DFT results

CuZn2Al (Pmmn, #59) / DFT-r2SCAN / volume: 13.6 Å³ per atom
TaNbSn2Se6Te2 (P3m1, #156) / r²SCAN+rVV10 / volume: 25.4 Å³ per atom